{"compound": "Ca2ZnAs2", "space_group": "Cmc21", "system": "element: Zn", "method": "a learned potential, harmonic, on a structure that the potential relaxed and DFT didn't", "ω_upper/ω_lower of the lowest phonon gap (MLIP, 1 if none)": 1, "zero-point energy from a machine-learned potential [meV/atom]": 29.4, "MLIP vibrational entropy S_vib at 298 K [J/(mol K)]": 172.0, "Zn-projected average phonon frequency ⟨ω⟩ (ML potential) [cm⁻¹]": 137, "1D u_rms (Zn, 298 K, ML potential) [angstrom]": 0.104}
{"compound": "La2RuSi", "space_group": "R3m, #160", "method": "r²SCAN+rVV10", "convex hull distance ΔE_hull [meV/atom]": 122, "cohesive energy [eV atom⁻¹]": 5.53, "DOS at EF [per eV per atom]": 0.71, "γ_band [mJ/(mol K²)]": 6.68, "crystallographic density Dx [g cm⁻³]": 5.82}
{"compound": "Y2In", "space_group": "P63/mmc", "method": "r2SCAN", "phonon contribution to the entropy (T = 50 K) [J/(mol K)]": 20.4, "phonon contribution to the entropy (T = 100 K) [J/(mol K)]": 54.9, "phonon contribution to the entropy (T = 200 K) [J/(mol K)]": 101.1, "phonon contribution to the entropy (T = 298 K) [J/(mol K)]": 129.9, "phonon contribution to the entropy (T = 600 K) [J/(mol K)]": 181.5, "phonon contribution to the entropy (T = 1000 K) [J/(mol K)]": 219.6}
{"compound": "CrNiSi", "space_group": "P-62m, #189", "method": "r2SCAN", "convex hull distance ΔE_hull [meV/atom]": 20, "cohesive energy [eV atom⁻¹]": 4.68, "DOS at EF [per eV per atom]": 0.38, "γ_band [mJ/(mol K²)]": 2.67, "crystallographic density Dx [g cm⁻³]": 6.28}
{"compound": "Mg2Hf3Ag2", "space_group": "Cmmm", "method": "r2SCAN", "convex hull distance ΔE_hull [meV/atom]": 91, "cohesive energy [eV atom⁻¹]": 4.07, "DOS at EF [per eV per atom]": 0.70, "γ_band [mJ/(mol K²)]": 11.55, "crystallographic density Dx [g cm⁻³]": 9.10, "E_form (SOC) [eV atom⁻¹]": -0.030}
{"compound": "Pd7Bi2Se2", "space_group": "C2/m, #12", "method": "r2SCAN", "convex hull distance ΔE_hull [meV/atom]": 82, "cohesive energy [eV atom⁻¹]": 3.71, "DOS at EF [per eV per atom]": 0.38, "γ_band [mJ/(mol K²)]": 9.9, "crystallographic density Dx [g cm⁻³]": 10.41, "E_form (SOC) [eV atom⁻¹]": -0.191}
{"compound": "HfTiMoPd", "space_group": "P4mm, #99", "system": "under biaxial strain of +2.4% in the (001) plane", "method": "PBEsol+DMFT", "electronic specific heat coefficient [mJ/(mol K²)]": 7.424}
{"compound": "NaTeBr4", "space_group": "Cccm", "method": "r²SCAN+rVV10", "convex hull distance ΔE_hull [meV/atom]": 47, "cohesive energy [eV atom⁻¹]": 2.40, "DOS at EF [per eV per atom]": 0.12, "γ_band [mJ/(mol K²)]": 1.74, "crystallographic density Dx [g cm⁻³]": 4.15, "E_form (SOC) [eV atom⁻¹]": -0.802}
{"compound": "Y4SnSb3", "space_group": "Pm-3m, #221", "method": "r²SCAN+rVV10", "convex hull distance ΔE_hull [meV/atom]": 65, "cohesive energy [eV atom⁻¹]": 4.87, "DOS at EF [per eV per atom]": 0.29, "γ_band [mJ/(mol K²)]": 5.44, "crystallographic density Dx [g cm⁻³]": 5.89, "E_form (SOC) [eV atom⁻¹]": -1.216}
{"compound": "MgBe3Se4", "space_group": "P-43m", "method": "LDA", "ε∞ (isotropic average)": 5.798, "linear CTE α_avg (300 K) [×10⁻⁶ K⁻¹]": 6.611, "Grüneisen γ(300 K)": 0.788, "CP(T = 300 K) [J/(mol K)]": 166.88, "entropy at 298.15 K [J/(mol K)]": 196.48, "orientationally averaged refractive index in the long-wavelength limit": 2.408}
{"compound": "IrCo", "space_group": "P-3m1, #164", "system": "(10-10) slab, d_slab = 9.2 Å", "method": "PBEsol+DMFT", "electronic specific heat coefficient [mJ/(mol K²)]": 23.90}
{"compound": "TiRu3", "space_group": "Pm-3m", "method": "PBEsol", "frequency of the lowest Γ-point optical mode (negative values denote imaginary frequencies) [cm⁻¹]": 142.7, "linear CTE α_avg (300 K) [×10⁻⁶ K⁻¹]": 9.570, "Grüneisen γ(300 K)": 2.675, "CP(T = 300 K) [J/(mol K)]": 100.44, "entropy at 298.15 K [J/(mol K)]": 139.48}